Simulation summary

Within r2SCAN meta-GGA, CsZr₃CoAs₂S₂ [R3̄m] is found to have a cell volume (hexagonal axes, 54 atoms) of 1146 Å³. Within DFT (PBEsol), MgScPt₄Si₂ [Amm2] is found to have a cell volume of 247.8 Å³ and a number of atoms in the cell of 16. NiMnO₃ [R3c] was studied in r2SCAN+U, where its cell volume (hexagonal axes, Z = 6) equals 281.7 Å³ and its volume per atom equals 9.390 Å³. Within MACE-MPA-0 (machine-learned potential), GeSe2 [Pa-3] is found to have a cell volume (Z = 4) of 303.7 Å³. Ge3Si5 [P3m1] was studied in PET-OMAD-S (machine-learned potential), where its cell volume equals 167.4 Å³, its number of formula units Z equals 1 and its volume per atom equals 20.92 Å³. Within r2SCAN meta-GGA, Mg₄Sb₂O [I4/mmm] is found to have a cell volume of 269.0 Å³, a number of atoms in the cell of 14 and a volume per atom of 19.21 Å³. Within r2SCAN+rVV10, Sc₄InSeS₂ [P2/m] is found to have a cell volume (8 atoms) of 158.6 Å³ and a volume per atom of 19.83 Å³. Cu2ZnSnS2TeSe [Cm] was studied in DFT (PBEsol), where its cell volume equals 354.5 Å³ and its number of atoms in the cell equals 16.